* LuO3Pr perovskite, T = 300 K: r2SCAN cubic anharmonic force as a percentage of the harmonic force at classical thermal displacements 15, percentage contribution of four-phonon processes to the scattering of heat-carrying phonons 21, wave-like tunneling share of κ_L in percent 19
* Am2Ge2O7 in Fd-3m, no. 227, T = 600 K: r2SCAN cubic anharmonic force as a percentage of the harmonic force at classical thermal displacements 18, percentage contribution of four-phonon processes to the scattering of heat-carrying phonons 7, wave-like tunneling share of κ_L in percent 17
* Ba3Cu2O10PtY2 in C2/m, no. 12, T = 300 K: r2SCAN cubic anharmonic force as a percentage of the harmonic force at classical thermal displacements 16, percentage contribution of four-phonon processes to the scattering of heat-carrying phonons 6, wave-like tunneling share of κ_L in percent 10
* scandium sesquitelluride in Immm, no. 71, T = 600 K: r²SCAN+rVV10 cubic anharmonic force as a percentage of the harmonic force at classical thermal displacements 27, percentage contribution of four-phonon processes to the scattering of heat-carrying phonons 16, wave-like tunneling share of κ_L in percent 6
* Ce3CuGeS7 in P6_3, no. 173, T = 600 K: r2SCAN cubic anharmonic force as a percentage of the harmonic force at classical thermal displacements 26, percentage contribution of four-phonon processes to the scattering of heat-carrying phonons 8, wave-like tunneling share of κ_L in percent 17
* AsIrS4 in C2/m, no. 12, T = 600 K: r²SCAN+rVV10 cubic anharmonic force as a percentage of the harmonic force at classical thermal displacements 18, percentage contribution of four-phonon processes to the scattering of heat-carrying phonons 7, wave-like tunneling share of κ_L in percent 1
* BaIn2O4 in P2_1/m, no. 11, T = 300 K: r2SCAN cubic anharmonic force as a percentage of the harmonic force at classical thermal displacements 16, percentage contribution of four-phonon processes to the scattering of heat-carrying phonons 5, wave-like tunneling share of κ_L in percent 5
* V2O5 in C2/m, at 300 K: r²SCAN+rVV10 cubic anharmonic force as a percentage of the harmonic force at classical thermal displacements 16, percentage contribution of four-phonon processes to the scattering of heat-carrying phonons 12, wave-like tunneling share of κ_L in percent 4
* t-tellurium, T = 600 K: r²SCAN+rVV10 cubic anharmonic force as a percentage of the harmonic force at classical thermal displacements 30, percentage contribution of four-phonon processes to the scattering of heat-carrying phonons 13, wave-like tunneling share of κ_L in percent 7
* Ag2Ga2TeS3 in C2, at 300 K: r2SCAN cubic anharmonic force as a percentage of the harmonic force at classical thermal displacements 22, percentage contribution of four-phonon processes to the scattering of heat-carrying phonons 23, wave-like tunneling share of κ_L in percent 19
* InPd2SbTi2 in I-42d, no. 122, T = 600 K: r2SCAN cubic anharmonic force as a percentage of the harmonic force at classical thermal displacements 23, percentage contribution of four-phonon processes to the scattering of heat-carrying phonons 9, wave-like tunneling share of κ_L in percent 4
* Ba3In2P4 in Pnnm, no. 58, T = 300 K: r²SCAN+rVV10 cubic anharmonic force as a percentage of the harmonic force at classical thermal displacements 20, percentage contribution of four-phonon processes to the scattering of heat-carrying phonons 5, wave-like tunneling share of κ_L in percent 4